{"formula": "Cu2ZnSnS4", "sg": "I-4", "xc": "LAK", "volume of the unit cell (16 atoms) [Å³]": 333.6}
{"formula": "BCs3P2", "sg": "C2/c, #15", "xc": "PBE", "volume of the unit cell (24 atoms) [Å³]": 912.5}
{"formula": "LaMnO6Sb", "sg": "P312, #149", "xc": "HSE06", "volume of the unit cell [Å³]": 118.0, "number of formula units Z": 1}
{"formula": "reidite (O4SiZr)", "xc": "rigid-ion Morse (force field)", "volume of the unit cell [Å³]": 238.4, "number of formula units Z": 4}
{"formula": "diamond cubic Si", "xc": "r²SCAN", "volume of the unit cell [Å³]": 161.4, "number of atoms in the cell": 8}
{"formula": "Cs2Sr2W3O12", "sg": "C2", "xc": "r²SCAN", "volume of the unit cell [Å³]": 758.1, "number of formula units Z": 2}
{"formula": "CP2Ti4", "sg": "P-62m, #189", "xc": "PBEsol", "volume of the unit cell [Å³]": 280.8, "number of atoms in the cell": 21}
{"formula": "BaCaSi", "sg": "Pnma, #62", "xc": "PBEsol", "volume of the unit cell (12 atoms) [Å³]": 380.1, "volume per atom [Å³]": 31.68}
{"formula": "BiSc3Te3Y", "sg": "Amm2, #38", "xc": "LDA", "volume of the unit cell [Å³]": 403.4, "number of atoms in the cell": 16}
{"formula": "GaHgTe2", "sg": "I4/mcm, #140", "xc": "optB86b-vdW", "volume of the unit cell (16 atoms) [Å³]": 450.0}
{"formula": "AlSr2Zn3", "sg": "Cm, #8", "xc": "r²SCAN+SOC", "volume of the unit cell (Z = 2) [Å³]": 288.8}
{"formula": "Br4S2Tl2U", "sg": "C2/m, #12", "xc": "r²SCAN+rVV10", "volume of the unit cell (Z = 2) [Å³]": 552.4}
{"formula": "Mg7Zn", "sg": "P-6m2, #187", "xc": "HSE06", "volume of the unit cell [Å³]": 172.8, "number of atoms in the cell": 8}
{"formula": "C3HfNbW", "sg": "P3m1, #156", "xc": "PBEsol", "volume of the unit cell (Z = 1) [Å³]": 66.41, "volume per atom [Å³]": 11.07}
{"formula": "LaMgO6RuSr", "sg": "Pc, #7", "xc": "r²SCAN", "volume of the unit cell (20 atoms) [Å³]": 245.0}
{"formula": "NiAs-type MoN", "sg": "P6_3/mmc, #194", "xc": "PBEsol", "volume of the unit cell [Å³]": 39.34, "number of atoms in the cell": 4}